1. nickel monosilicide (111) covered by gold(111): r2SCAN+rVV10 work of separation 2.57 J/m², shortest distance across 2.46 Å, contact potential 0.862 eV
2. sodium(110)/titanium monoboride (210) (FeB structure) interface: r2SCAN+rVV10 work of separation 1.19 J/m², work of adhesion (at most twice the metal's surface energy) 0.53 J/m², contact angle 0 degrees, spacing 2.35 Å
3. yttrium monosilicide (001) covered by HoHg(110): r2SCAN+rVV10 work of separation 2.11 J/m², shortest distance across 2.77 Å, contact potential 0.59 eV
4. bismuth(0001)/titanium dioxide (101) (anatase structure) interface: r2SCAN+rVV10 (remark: this method failed a lab check: a work of adhesion's change between two substrates) work of separation 0.390 J/m², work of adhesion (at most twice the metal's surface energy) 0.387 J/m²
5. LaAsTe(101) covered by tungsten monoboride (112): r2SCAN+rVV10 (remark: this method failed a lab check: work of separation) work of separation 0.96 J/m²
6. silicon(100) covered by potassium chloride (100): r2SCAN+rVV10 work of separation 0.33 J/m², shortest distance across 2.27 Å, interface dipole -1.70 eV
7. Fm-3m KCl(110) on Ia-3 Y2O3(110): r2SCAN+rVV10 work of separation 0.547 J/m², shortest distance across 2.56 Å, interface dipole -0.252 eV
8. Pm-3m VIr3(100) on I-42m Cu2ZnSiTe4(001): r2SCAN+rVV10 (remark: this method failed a lab check: work of separation) work of separation 2.65 J/m²